Simulation summary

hexagonal tungsten diarsenide (WAs2) (space group P6422); HSE06; cell volume 143.7 Å³; number of atoms in the cell 9
tetragonal Sn2ZrPb3O9 (space group P4/mmm); MACE-MPA-0 (machine-learned potential); cell volume (15 atoms) 214.4 Å³; volume per atom 14.29 Å³
hexagonal NaBe3AlC2H2 (space group P63mc); r2SCAN; cell volume (Z = 2) 164.7 Å³
tetragonal ordered KCl0.5I0.5 (space group P4/mmm); PBEsol; cell volume (4 atoms) 150.3 Å³
SrPb2Br6·5H2O (space group C2/c); r2SCAN; cell volume 1600 Å³; number of atoms in the cell 96
tetragonal CuAg9 (space group P4/m); PBEsol; cell volume 161.6 Å³; number of formula units Z 1; volume per atom 16.16 Å³
V3W5 (space group P4/mmm); PBEsol; cell volume (8 atoms) 116.6 Å³; volume per atom 14.58 Å³
Cr3F7 (space group P-1); r²SCAN+U; cell volume (10 atoms) 128.8 Å³